Computed values

| compound | space group | system | method | remark | magnetic moment per atom [Bohr magnetons per atom] |
|---|---|---|---|---|---|
| CeTe$_{3}$ | Cmcm | ultrathin sheet, 1L nanosheet | LDA | - | 0.15 |
| HfK$_{4}$Te$_{3}$Cl$_{2}$ | P2$_{1}$/m | - | r²SCAN+rVV10 | - | 0.00 |
| Pt$_{2}$CaSi | R$\bar{3}$m | - | r2SCAN | - | 0.00 |
| BaCeO3 | Pnma | - | r2SCAN | - | 0.00 |
| Zr5RuSn2 | I4/mcm | - | r2SCAN | the magnetic order is undecided | 0.12 |
| CaMnTc2O6 | Pc | - | HSE06 | - | 0.00 |
| Al$_{4}$Ni$_{3}$Sc$_{4}$Si$_{4}$ | I4/mmm | - | PBE | - | 0.00 |
| wurtzite AlSb | P63mc | - | HSE06 | - | 0.00 |